Simulation summary

1. C4 Ta2 V1 W1 (Cmmm): LAK (remark: doubtful: it includes the strain energy of another functional's geometry) enthalpy of formation -0.37 eV/atom
2. B4 C1 (Cm): r2SCAN (remark: signs depend on the cell's orientation) ionic contribution to the electro-optic coefficient r11 0.07 pm/V, ionic contribution to the electro-optic coefficient r42 0.14 pm/V, ionic contribution to the electro-optic coefficient r23 0.10 pm/V, ionic contribution to the electro-optic coefficient r13 -0.09 pm/V, ionic contribution to the electro-optic coefficient r33 -0.15 pm/V, ionic contribution to the electro-optic coefficient r62 -0.05 pm/V
3. Hf1 O6 Pd1 Sr2 (P21/c), at 300 K: r2SCAN cutoff frequency for 50% of the phonon heat transport 63 1/cm, cutoff frequency for 90% of the phonon heat transport 267 1/cm
4. C4 Si2 Ta1 W1 (P3m1): PBEsol minimum optical phonon frequency ω_min at the Γ point (imaginary modes negative) 72.56 1/cm
5. Ba1 Cu1 Ga5 Pt1 (Imm2): r2SCAN hyperbolic bandwidth 0.00 eV, absorptive part ε2 of the interband dielectric function averaged from 800 to 2500 nm 44
6. Cl6 Pa1 Tl2 (P21/c): HSE06 computed band gap 3.31 eV
7. Br6 In1 Li1 U1 (P-31c): r2SCAN+U magnetization 0.074 T
8. Ag3 Ga2 Sr2 (Cmcm): r2SCAN hyperbolic bandwidth 0.00 eV, absorptive part ε2 of the interband dielectric function averaged from 800 to 2500 nm 38
9. N1 Ni2 Ti6 (C2/m): r2SCAN ⟨V_Bader⟩(Ti) 12.4 Å3, ⟨V_Bader⟩(Ni) 20.2 Å3, ⟨V_Bader⟩(N) 11.2 Å3
10. BiMnBr5 (C2/c): r2SCAN+U+rVV10 enthalpy of formation -0.91 eV/atom
11. Al3 Cu4 In1 La2 (P-4m2): r2SCAN R(450 nm) 52 %, R(550 nm) 50 %, R(633 nm) 50 %, R(650 nm) 50 %
12. Zr2CN (R-3m): r2SCAN ħΩ_p 6.5 eV, root-mean-square Fermi velocity 0.91 ×10⁶ m/s, DOS at EF summed over both spin channels 0.25 per eV per atom, λe-ph 0.49, transport e-ph coupling strength (λtr) 0.59, energy below which phonons contribute 50% of the transport coupling constant λtr 33 meV
13. Cu1 Ni3 Pt4 (P4/mmm), +3% uniaxial strain along [001]: PBEsol magnetic moment 0.40 μB per atom
14. Ag3Al5 (P-4m2), Pd substituting for Ag (next to 4 Ag and 8 Al), 1 in 12: mBEEF (remark: doubtful: it includes the strain energy of another functional's geometry) substitution energy E_sub -1.61 eV
15. Pb3SnSe4 (Cmmm), Bi substituting for Pb (site 2 of 2), 16.7% Bi: LDA (VWN) computed E_gap (HOMO-LUMO) 0.000 eV
16. Ta4 W5 (C2/m), on the lattice of W5Mo4: r2SCAN minimum optical phonon frequency ω_min at the Γ point (imaginary modes negative) 90.20 1/cm